First-principles data

beta-Na2S2 (space group P63/mmc) | r2SCAN meta-GGA | cell volume: 174.5 Å³ | number of atoms in the cell: 8 | volume per atom: 21.81 Å³
Sc5FeAg4 (space group P4/mmm) | r2SCAN meta-GGA | unit cell volume: 188.3 Å³ | number of formula units Z: 1
Ba12MoSn4P10Cl (space group P1) | r²SCAN+rVV10 | unit cell volume (28 atoms): 899.6 Å³ | volume per atom: 32.13 Å³
NiCo2Si6 (space group P-3m1) | r2SCAN meta-GGA | unit-cell volume (Z = 1): 113.4 Å³
cubic ReO3 (space group Pm-3m) | r2SCAN meta-GGA | unit cell volume: 52.58 Å³ | number of formula units Z: 1
CoMn (space group P-6m2) | SevenNet-l3i5 (machine-learned potential) | unit-cell volume (2 atoms): 20.68 Å³
GeTi2O4 (space group Fd-3m) | DFT (PBE) | volume of the unit cell (Z = 8): 683.5 Å³ | volume per atom: 12.20 Å³
Li4Ti3Cr5O16 (space group Cm) | PBE+U | unit cell volume (56 atoms): 576.2 Å³